Simulation summary

NiAl(111) [Pm-3m]/La4Ti3O12(01-12) [R-3] junction
functional: r2SCAN+rVV10
shortest film–substrate distance: 1.81 Å
interface dipole: 2.95 eV

SiO2(100) [I-42d]/ThSe2(101) [Pnma] junction
functional: r2SCAN+rVV10
shortest film–substrate distance: 2.11 Å

Nb3Si2(110) [P4/mbm]/Ca3GeO(100) [Imma] junction
functional: r2SCAN+rVV10
shortest film–substrate distance: 2.71 Å
interface dipole: 2.88 eV

In(001) [I4/mmm]/MgSb2O6(100) [P42/mnm] junction
functional: r2SCAN+rVV10
shortest film–substrate distance: 2.19 Å
interface dipole: -2.25 eV